Simulation summary

With DD-r²SCANH with spin-orbit coupling, we obtain for NaLiMg2As2 (P4/nmm) a computed band gap of 2.5 eV.